Computed values

HSE06 run on Ti4SiC3 (space group Pm-3m) finished: calculated band gap = 0.00 eV
r2SCAN+rVV10 run on Ir (111)/C-terminated tungsten carbide-structured WC (0001) interface (remark: this method failed its lab check) finished: work of separation = 5.67 J m-2, adhesion work (no more than twice the surface energy of the metal) = 5.67 J m-2, θc = 18 deg
r2SCAN run on monoclinic InTa3O9 (space group #11) finished: elastic constant C46 = 5.1 GPa
AM05 run on TaRh2B4 (space group Immm) finished: average volume per atom = 9.3 Å³ per atom